[r2SCAN+U] fluorite-type cobalt fluoride: Co phonon band center = 197 cm⁻¹, F phonon band center = 309 cm⁻¹
[r2SCAN shifted to the HSE06 gap] CaHf15O31 (P1): threshold energy for direct absorption of 1 per micrometer = 5.28 eV, calculated energy difference ΔE (absorption onset minus band gap) = 0.17 eV, threshold energy for direct absorption of 10 per micrometer = 6.47 eV, direct-transition absorption coefficient α(589 nm) = 0.00 per μm, maximum theoretical PV efficiency for a 0.5-micrometer-thick absorber (direct absorption only) = 0.0 %
[r2SCAN] Sc2ZrAl3 (Imma): n(Sc 3d) per atom summed over filled states = 1.9, occupied Sc 3d band center relative to the Fermi level = -1.63 eV, n(Zr 4d) per atom summed over filled states = 3.2, occupied Zr 4d band center relative to the Fermi level = -1.78 eV, n(Al 3p) per atom summed over filled states = 2.4, occupied Al 3p band center relative to the Fermi level = -2.59 eV
[r2SCAN] VNi2Be (P4/mmm): magnetic moment per atom = 0.0 μB/atom
[r2SCAN] Nb2Rh2InBi (I-42d): compression modulus = 157 GPa
[r2SCAN] Ag9Cu (P4/mmm): wavenumber of the lowest-lying optical phonon at the Brillouin zone centre (negative if imaginary) = 32.41 cm⁻¹
[HSE06] CaCoNiGe2 (I-4m2), biaxially strained by -2% in the (001) plane: calculated E_g = 0.0 eV
[HSE06] AgGaGeSe4 (I-4): calculated width of the largest electronic gap close to E_F = 2.191 eV, calculated electronic gap between occupied and empty levels = 2.191 eV; vs measured: AgGaGeSe4 (tetragonal): band gap 2.27 eV
[r2SCAN] NbVFe (Imma): paramagnetic Curie temperature θ_p = 310 K
[r2SCAN] Cr3S4 (Fd-3m): S atomic magnetic moment μ(S) = -0.13 μB
[HSE06] AgB3O5 (Pna21): calculated smallest direct band-gap energy E_g,dir = 4.52 eV, calculated fundamental gap including spin–orbit effects = 4.48 eV
[rev-vdW-DF2] (NS2)(AsF6) (dithionitronium hexafluoroarsenate) (C2/m): density ρ = 2.78 g/cm3, E_hull (compound itself excluded from the hull) = 65 meV per atom; vs measured: density 2.66 g/cm³ (monoclinic, single crystal, 293 K, X-ray density, X-ray diffraction)